First-principles data

formula & symmetry & method & result & measured \\
\hline
C$_{16}$H$_{18}$Se$_2$ & P$\bar{1}$ & r2SCAN+rVV10 & hole mass (at 15° from the normal to the ab plane) 3.6 m_e; hole mass (at 20° from a) 12 m_e; hole mass (at 15° from b) 15 m_e & - \\
GeTe & Pnma & r2SCAN+rVV10 & hole mass (along c) 0.16 m_e; hole mass (along b) 0.21 m_e; hole mass (along a) 1.1 m_e & GeTe (R3m): hole mass 0.3 m_e (2e+20 carriers per cm³, density-of-states) \\
Rb$_6$GeCl$_8$ & R$\bar{3}$ & r2SCAN+rVV10 & hole mass (in the ab plane) 14 m_e; hole mass (along c) 27 m_e & - \\
CrScZnS$_4$ & Imma & DFT (r2SCAN) & hole mass (along a) 0.45 m_e; hole mass (along b) 3.0 m_e; hole mass (along c) 19 m_e & - \\
CuCr2O4 & I41/amd & r2SCAN+U & hole mass (in the ab plane) 2.8 m_e; hole mass (along c) 6.5 m_e & - \\
KNaCmF6 & P-3 & DFT (r2SCAN) & hole mass (in the ab plane) 10 m_e & - \\
ThRaSb$_2$ & R$\bar{3}$m & r2SCAN+rVV10 & hole mass (in the ab plane) 0.38 m_e; hole mass (along c) 0.81 m_e & - \\
ZrCdCl$_6$ & P$\bar{3}$1m & r2SCAN+rVV10 & hole mass (in the ab plane) 2.5 m_e; hole mass (along c) 5.3 m_e & - \\
K$_2$Se$_2$O$_5$ & P1 & DFT (r2SCAN) & hole mass (at 4° from a) 3.0 m_e; hole mass (at 12° from the normal to the ac plane) 17 m_e; hole mass (at 15° from c) 31 m_e & - \\
C$_{14}$H$_{14}$Br$_2$NbO$_4$ & C2/c & r2SCAN+rVV10 & hole mass (along b) 34 m_e & - \\
Cr$_2$Ag$_2$O$_7$ & P$\bar{1}$ & DFT (r2SCAN) & hole mass (at 10° from b) 3.6 m_e; hole mass (at 3° from the normal to the bc plane) 4.9 m_e; hole mass (at 12° from the normal to the ab plane) 14 m_e & - \\
Sb2O2(CO3) & Cm & r2SCAN+rVV10 & hole mass (at 6° from the normal to the bc plane) 1.2 m_e; hole mass (along b) 1.5 m_e; hole mass (at 6° from c) 3.1 m_e & - \\
Li4B9S9 & P-1 & DFT (r2SCAN) & hole mass (at 11° from [111]) 1.6 m_e; hole mass (at 6° from [01−1]) 5.1 m_e; hole mass (at 12° from [1−1−1]) 15 m_e & - \\
Ti$_3$AlCa$_4$Si$_4$O$_{19}$F & P$\bar{1}$ & DFT (r2SCAN) & hole mass (at 8° from [110]) 5.2 m_e; hole mass (at 24° from [1−10]) 7.8 m_e; hole mass (at 3° from c) 25 m_e & - \\
UCrSe$_4$ & P2/m & r2SCAN+rVV10 & hole mass (along [10−1]) 1.8 m_e; hole mass (along b) 3.1 m_e; hole mass (along [101]) 16 m_e & - \\
C$_{20}$H$_{15}$BrO$_3$S & P2$_1$ & r2SCAN+rVV10 & hole mass (along a) 5.6 m_e; hole mass (along b) 10 m_e & - \\
FrPtS$_2$O$_8$ & P$\bar{1}$ & DFT (r2SCAN) & hole mass (at 4° from a) 2.1 m_e; hole mass (at 11° from the normal to the ac plane) 22 m_e & - \\
Ca2Mg2As3 & C2/m & DFT (r2SCAN) & hole mass (along b) 0.22 m_e; hole mass (at 2° from c) 1.1 m_e; hole mass (at 2° from the normal to the bc plane) 3.0 m_e & - \\
NaClF4 & I-4m2 & DFT (r2SCAN) & hole mass (in the ab plane) 22 m_e; hole mass (along c) 32 m_e & - \\
Cr$_3$KTe$_3$ & P6$_3$/m & DFT (r2SCAN) & hole mass (in the ab plane) 3.7 m_e; hole mass (along c) 1.1 m_e & - \\
CrMg$_3$H$_8$ & P2$_1$2$_1$2$_1$ & DFT (r2SCAN) & hole mass (along a) 2.5 m_e; hole mass (along c) 5.2 m_e; hole mass (along b) 12 m_e & - \\
HAsTeO$_5$ & P2$_1$/c & r2SCAN+rVV10 & hole mass (along b) 2.8 m_e; hole mass (normal to the ab plane) 11 m_e; hole mass (along a) 26 m_e & - \\
RuOF$_2$ & Immm & r2SCAN+rVV10 & hole mass (along b) 0.15 m_e; hole mass (along c) 16 m_e; hole mass (along a) 20 m_e & - \\
DyNdS$_3$ & Pnma & DFT (r2SCAN) & hole mass (along a) 0.79 m_e; hole mass (along b) 1.0 m_e; hole mass (along c) 1.1 m_e & - \\
BaS2 & C2/c & r2SCAN+rVV10 & hole mass (at 12° from a) 0.95 m_e; hole mass (along b) 2.9 m_e; hole mass (at 12° from the normal to the ab plane) 6.4 m_e & - \\
NpMg$_2$Na$_3$Se$_6$ & C2/m & DFT (r2SCAN) & hole mass (along a) 3.1 m_e; hole mass (along b) 6.3 m_e; hole mass (normal to the ab plane) 44 m_e & - \\
GaInBr$_2$ & P2$_1$/m & r2SCAN+rVV10 & hole mass (along b) 0.18 m_e; hole mass (at 8° from c) 0.41 m_e; hole mass (at 8° from the normal to the bc plane) 0.81 m_e & - \\
BiBaLiSe$_3$ & P2$_1$/m & r2SCAN+rVV10 & hole mass (at 12° from the normal to the bc plane) 1.2 m_e; hole mass (along b) 1.5 m_e; hole mass (at 12° from c) 3.1 m_e & - \\
SmGdO2S & P3m1 & DFT (r2SCAN) & hole mass (in the ab plane) 0.92 m_e; hole mass (along c) 4.2 m_e & - \\
rhombohedral TaBiBa$_2$O$_6$ & - & DFT (r2SCAN) & hole mass (in the ab plane) 0.41 m_e; hole mass (along c) 0.53 m_e & - \\
CsPdHCl6 & P-1 & r2SCAN+rVV10 & hole mass (at 18° from the normal to the ac plane) 3.0 m_e; hole mass (at 17° from c) 7.0 m_e & - \\
PdRaCl$_6$ & R$\bar{3}$m & r2SCAN+rVV10 & hole mass (in the ab plane) 1.2 m_e; hole mass (along c) 4.2 m_e & - \\